Computed values

We ran r2SCAN meta-GGA on PaSc3Ru3 in R3m and found that its Pa 6d PDOS per atom integrated over occupied states is 3.4, its occupied Pa 6d band center relative to the Fermi level is -3.25 eV, its Pa 5f PDOS per atom integrated over occupied states is 1.8, its occupied Pa 5f band center relative to the Fermi level is -2.32 eV, its Sc 3d PDOS per atom integrated over occupied states is 1.7 and its occupied Sc 3d band center relative to the Fermi level is -2.29 eV.

We ran r2SCAN meta-GGA on monoclinic Cu2CdGeSe4 in #7 and found that its Ge 4p PDOS per atom integrated over occupied states is 2.2, its Se 4p PDOS per atom integrated over occupied states is 4.7 and its normalized first moment of the occupied Se 4p projected density of states about the VBM is -3.67 eV.

When orthorhombic Eu4PdPt3 in #25 is calculated with r2SCAN meta-GGA, the Eu 5d PDOS per atom integrated over occupied states is 1.5, the occupied Eu 5d band center relative to the Fermi level is -2.53 eV, the Eu 4f PDOS per atom integrated over occupied states is 6.8, the occupied Eu 4f band center relative to the Fermi level is -0.28 eV, the Pd 4d PDOS per atom integrated over occupied states is 9.3 and the occupied Pd 4d band center relative to the Fermi level is -2.77 eV.

We ran r2SCAN meta-GGA on tetragonal HfNi2Al5 in #139 and found that its Hf 5d PDOS per atom integrated over occupied states is 3.6, its occupied Hf 5d band center relative to the Fermi level is -2.43 eV, its Ni 3d PDOS per atom integrated over occupied states is 9.0, its occupied Ni 3d band center relative to the Fermi level is -2.45 eV, its Al 3p PDOS per atom integrated over occupied states is 2.2 and its occupied Al 3p band center relative to the Fermi level is -4.09 eV.

We ran r2SCAN meta-GGA on tetragonal YAgIn2 in #139 and found that its Y 4d PDOS per atom integrated over occupied states is 2.3, its occupied Y 4d band center relative to the Fermi level is -2.18 eV, its Ag 4d PDOS per atom integrated over occupied states is 9.7, its occupied Ag 4d band center relative to the Fermi level is -5.26 eV, its In 5s PDOS per atom integrated over occupied states is 1.2 and its occupied In 5s band center relative to the Fermi level is -5.56 eV.

We ran r2SCAN+rVV10 on orthorhombic CsTl2AgCl4 in #63 and found that its Cs 5p PDOS per atom integrated over occupied states is 6.0, its normalized first moment of the occupied Cs 5p projected density of states about the VBM is -7.34 eV, its Tl 6s PDOS per atom integrated over occupied states is 1.9, its normalized first moment of the occupied Tl 6s projected density of states about the VBM is -3.40 eV, its Tl 6p PDOS per atom integrated over occupied states is 0.8 and its Ag 4d PDOS per atom integrated over occupied states is 9.9.

When orthorhombic Pd3In in #59 is calculated with r2SCAN meta-GGA, the Pd 4d PDOS per atom integrated over occupied states is 9.4, the occupied Pd 4d band center relative to the Fermi level is -2.58 eV, the In 5s PDOS per atom integrated over occupied states is 1.1, the occupied In 5s band center relative to the Fermi level is -6.20 eV, the In 5p PDOS per atom integrated over occupied states is 1.9 and the occupied In 5p band center relative to the Fermi level is -3.59 eV.

We ran r2SCAN meta-GGA on orthorhombic Y2PdGa in #38 and found that its Y 4d PDOS per atom integrated over occupied states is 1.9, its occupied Y 4d band center relative to the Fermi level is -1.86 eV, its Pd 4d PDOS per atom integrated over occupied states is 9.2, its occupied Pd 4d band center relative to the Fermi level is -3.33 eV, its Ga 4s PDOS per atom integrated over occupied states is 1.2 and its occupied Ga 4s band center relative to the Fermi level is -6.30 eV.

We ran r2SCAN meta-GGA on orthorhombic CsCdAlF6 in #74 and found that its F 2p PDOS per atom integrated over occupied states is 5.7 and its normalized first moment of the occupied F 2p projected density of states about the VBM is -2.18 eV.

When hexagonal KLu3F10 in #186 is calculated with r2SCAN meta-GGA, the K 3p PDOS per atom integrated over occupied states is 6.0, the normalized first moment of the occupied K 3p projected density of states about the VBM is -9.83 eV, the Lu 5d PDOS per atom integrated over occupied states is 1.0, the normalized first moment of the occupied Lu 5d projected density of states about the VBM is -2.91 eV, the Lu 4f PDOS per atom integrated over occupied states is 14 and the normalized first moment of the occupied Lu 4f projected density of states about the VBM is -0.37 eV.

We ran r2SCAN meta-GGA on monoclinic Zr2TiNi3PdAs4 in #6 and found that its Pd 4d PDOS per atom integrated over occupied states is 9.2, its occupied Pd 4d band center relative to the Fermi level is -3.89 eV, its As 4s PDOS per atom integrated over occupied states is 1.6, its occupied As 4s band center relative to the Fermi level is -12.14 eV, its As 4p PDOS per atom integrated over occupied states is 3.8 and its occupied As 4p band center relative to the Fermi level is -4.31 eV.

We ran r2SCAN meta-GGA on rhombohedral LaPdAuZn in #160 and found that its La 5d PDOS per atom integrated over occupied states is 2.2, its occupied La 5d band center relative to the Fermi level is -2.67 eV, its La 4f PDOS per atom integrated over occupied states is 0.2, its occupied La 4f band center relative to the Fermi level is -2.38 eV, its Pd 4d PDOS per atom integrated over occupied states is 9.4 and its occupied Pd 4d band center relative to the Fermi level is -3.19 eV.

When CrSi2-type WAl2 is calculated with r2SCAN meta-GGA, the W 5d PDOS per atom integrated over occupied states is 5.3, the occupied W 5d band center relative to the Fermi level is -1.88 eV, the Al 3p PDOS per atom integrated over occupied states is 2.2 and the occupied Al 3p band center relative to the Fermi level is -3.38 eV.

We ran r2SCAN+rVV10 on NaPbInTe3 in P21/m and found that its Te 5s PDOS per atom integrated over occupied states is 1.8, its normalized first moment of the occupied Te 5s projected density of states about the VBM is -10.66 eV, its Te 5p PDOS per atom integrated over occupied states is 4.5 and its normalized first moment of the occupied Te 5p projected density of states about the VBM is -2.04 eV.

When orthorhombic CrCoAlB2 in #38 is calculated with r2SCAN meta-GGA, the B 2p PDOS per atom integrated over occupied states is 2.6 and the occupied B 2p band center relative to the Fermi level is -5.78 eV.

When hexagonal BaRh6Ge4 in #187 is calculated with r2SCAN meta-GGA, the Ge 4p PDOS per atom integrated over occupied states is 2.7 and the occupied Ge 4p band center relative to the Fermi level is -3.87 eV.

We ran r2SCAN meta-GGA on tetragonal La8Ge5Se in #82 and found that its La 5d PDOS per atom integrated over occupied states is 2.0, its occupied La 5d band center relative to the Fermi level is -2.07 eV, its La 4f PDOS per atom integrated over occupied states is 0.1, its occupied La 4f band center relative to the Fermi level is -1.44 eV, its Ge 4s PDOS per atom integrated over occupied states is 1.4 and its occupied Ge 4s band center relative to the Fermi level is -7.83 eV.

We ran r2SCAN meta-GGA on hexagonal SrGa2 in #191 and found that its Ga 4s PDOS per atom integrated over occupied states is 1.1, its occupied Ga 4s band center relative to the Fermi level is -6.45 eV, its Ga 4p PDOS per atom integrated over occupied states is 2.6 and its occupied Ga 4p band center relative to the Fermi level is -2.11 eV.

When orthorhombic BeInPO4 in #33 is calculated with r2SCAN meta-GGA, the O 2p PDOS per atom integrated over occupied states is 5.0 and the normalized first moment of the occupied O 2p projected density of states about the VBM is -5.14 eV.

We ran r2SCAN meta-GGA on Mg3Rh in P63cm and found that its Rh 4d PDOS per atom integrated over occupied states is 9.1 and its occupied Rh 4d band center relative to the Fermi level is -2.11 eV.

When Ag14InAl in Amm2 is calculated with r2SCAN meta-GGA, the Al 3p PDOS per atom integrated over occupied states is 2.6 and the occupied Al 3p band center relative to the Fermi level is -3.52 eV.

We ran r2SCAN meta-GGA on HfMn4P2 in P42/mnm and found that its Hf 5d PDOS per atom integrated over occupied states is 3.3, its occupied Hf 5d band center relative to the Fermi level is -3.19 eV, its Mn 3d PDOS per atom integrated over occupied states is 5.9, its occupied Mn 3d band center relative to the Fermi level is -2.55 eV, its P 3p PDOS per atom integrated over occupied states is 3.8 and its occupied P 3p band center relative to the Fermi level is -5.40 eV.

When monoclinic C9H16O5Si2 in #15 is calculated with r2SCAN+rVV10, the O 2p PDOS per atom integrated over occupied states is 4.9 and the normalized first moment of the occupied O 2p projected density of states about the VBM is -3.02 eV.

When Cs2LiCaCl5 in Cmc21 is calculated with r2SCAN+rVV10, the Cs 5p PDOS per atom integrated over occupied states is 6.0, the normalized first moment of the occupied Cs 5p projected density of states about the VBM is -5.86 eV, the Cl 3p PDOS per atom integrated over occupied states is 5.8 and the normalized first moment of the occupied Cl 3p projected density of states about the VBM is -1.06 eV.

When rhombohedral Na3In3IrO8 in #166 is calculated with r2SCAN meta-GGA, the In 5s PDOS per atom integrated over occupied states is 0.6, the normalized first moment of the occupied In 5s projected density of states about the VBM is -5.78 eV, the In 5p PDOS per atom integrated over occupied states is 0.7, the normalized first moment of the occupied In 5p projected density of states about the VBM is -4.40 eV, the Ir 5d PDOS per atom integrated over occupied states is 6.7 and the normalized first moment of the occupied Ir 5d projected density of states about the VBM is -3.13 eV.

When triclinic C8H6ClNO4 in #2 is calculated with r2SCAN+rVV10, the C 2p PDOS per atom integrated over occupied states is 2.7, the normalized first moment of the occupied C 2p projected density of states about the VBM is -4.50 eV, the H 1s PDOS per atom integrated over occupied states is 0.7, the normalized first moment of the occupied H 1s projected density of states about the VBM is -4.91 eV, the O 2p PDOS per atom integrated over occupied states is 4.4 and the normalized first moment of the occupied O 2p projected density of states about the VBM is -3.02 eV.

We ran r2SCAN+U on Rb2Cr(SO4)2·6H2O in P21/c and found that its S 3p PDOS per atom integrated over occupied states is 1.2, its normalized first moment of the occupied S 3p projected density of states about the VBM is -8.75 eV, its O 2p PDOS per atom integrated over occupied states is 4.9 and its normalized first moment of the occupied O 2p projected density of states about the VBM is -6.04 eV.

We ran r2SCAN meta-GGA on trigonal WMo2 in #164 and found that its W 5d PDOS per atom integrated over occupied states is 4.8, its occupied W 5d band center relative to the Fermi level is -3.09 eV, its Mo 4d PDOS per atom integrated over occupied states is 5.2 and its occupied Mo 4d band center relative to the Fermi level is -3.08 eV.

When monoclinic PdAu3Zn6 in #11 is calculated with r2SCAN meta-GGA, the Pd 4d PDOS per atom integrated over occupied states is 9.6, the occupied Pd 4d band center relative to the Fermi level is -3.23 eV, the Au 5d PDOS per atom integrated over occupied states is 9.8, the occupied Au 5d band center relative to the Fermi level is -5.22 eV, the Zn 3d PDOS per atom integrated over occupied states is 10 and the occupied Zn 3d band center relative to the Fermi level is -7.83 eV.

We ran r2SCAN+U on monoclinic Sr2V3O8(OH) in #11 and found that its V 3d PDOS per atom integrated over occupied states is 3.0, its normalized first moment of the occupied V 3d projected density of states about the VBM is -3.94 eV, its O 2p PDOS per atom integrated over occupied states is 4.9, its normalized first moment of the occupied O 2p projected density of states about the VBM is -3.66 eV, its H 1s PDOS per atom integrated over occupied states is 0.3 and its normalized first moment of the occupied H 1s projected density of states about the VBM is -7.47 eV.

When rhombohedral BaIr2PdGa4 in #166 is calculated with r2SCAN meta-GGA, the Ba 5p PDOS per atom integrated over occupied states is 5.9, the occupied Ba 5p band center relative to the Fermi level is -13.60 eV, the Ir 5d PDOS per atom integrated over occupied states is 8.1, the occupied Ir 5d band center relative to the Fermi level is -2.71 eV, the Pd 4d PDOS per atom integrated over occupied states is 9.2 and the occupied Pd 4d band center relative to the Fermi level is -3.89 eV.

When tetragonal La2RhCu3Sb4 in #115 is calculated with r2SCAN meta-GGA, the La 5d PDOS per atom integrated over occupied states is 2.2, the occupied La 5d band center relative to the Fermi level is -2.69 eV, the La 4f PDOS per atom integrated over occupied states is 0.2, the occupied La 4f band center relative to the Fermi level is -1.66 eV, the Rh 4d PDOS per atom integrated over occupied states is 8.5 and the occupied Rh 4d band center relative to the Fermi level is -2.22 eV.